Calculated properties

| compound | symmetry | method | result |
|---|---|---|---|
| LiH | Fm-3m | MACE-MPA-0 (machine-learned potential) | unit cell volume 63.87 Å³; number of formula units Z 4 |
| SrNiGe3 | I4mm | r2SCAN | conventional cell volume (10 atoms) 190.0 Å³; volume per atom 19.00 Å³ |
| In3GaBi4 | P-43m | r²SCAN+rVV10 | unit cell volume 258.7 Å³; number of atoms in the cell 8 |
| LaIrSn | P-62m | r2SCAN | unit cell volume 207.5 Å³; number of formula units Z 3 |
| Sr2SnGeTe4 | P2/m | r²SCAN+rVV10 | conventional cell volume 267.0 Å³; number of atoms in the cell 8 |
| SnPb3 | P3m1 | LDA | unit cell volume (4 atoms) 150.9 Å³ |
| Pt2Bi5 | C2/c | r2SCAN | volume of the unit cell (Z = 4) 769.4 Å³ |
| Cs2Rb2Na8AsP3 | Fmm2 | PBEsol | volume of the unit cell 1962 Å³; number of atoms in the cell 64; volume per atom 30.66 Å³ |
| BeCu2Br4 | I-42m | r2SCAN | unit cell volume (14 atoms) 333.4 Å³ |
| Cs6CoZnCl10 | I-42m | PBEsol | conventional cell volume (36 atoms) 1192 Å³; volume per atom 33.12 Å³ |
| Co2C | Pnnm | PBEsol | unit cell volume (Z = 2) 52.69 Å³ |
| BaAlSi | P-6m2 | r2SCAN | unit cell volume 83.67 Å³; number of formula units Z 1 |
| YO(OH) | P21/m | r²SCAN+rVV10 | cell volume V (8 atoms) 87.36 Å³ |
| HfZrCl8 | P2 | SevenNet-0+D3(BJ) (machine-learned potential) | unit cell volume 267.5 Å³; number of atoms in the cell 10 |
| La2Fe2Si2N | C2/m | r2SCAN | conventional cell volume (Z = 2) 254.5 Å³ |
| La2CuNiRu2Ge4 | C222 | SevenNet-0 (machine-learned potential) | cell volume V (20 atoms) 373.3 Å³; volume per atom 18.67 Å³ |
| Hf3Mo2WN6 | P3 | MACE-MPA-0 (machine-learned potential) | unit cell volume 138.4 Å³; number of atoms in the cell 12 |
| Ag4InBi3Sb4 | Pm | optB88-vdW | unit cell volume 310.0 Å³; number of formula units Z 1 |
| face-centered cubic Pt | - | r2SCAN | cell volume V (4 atoms) 61.18 Å³ |
| KNaAg2Cl4 | Cmmm | r2SCAN | unit cell volume 372.6 Å³; number of formula units Z 2 |
| K5CuP2 | R-3m | r2SCAN | volume of the conventional unit cell (hexagonal axes, 24 atoms) 693.9 Å³; volume per atom 28.91 Å³ |
| CaC2 | I4/mmm | r²SCAN+rVV10 | cell volume (6 atoms) 94.08 Å³; volume per atom 15.68 Å³ |
| Ba3In2O5Cl2 | I4/mmm | PW91 | cell volume V (Z = 2) 472.5 Å³ |
| LiNbO2 | P63/mmc | r2SCAN | cell volume V (8 atoms) 76.24 Å³ |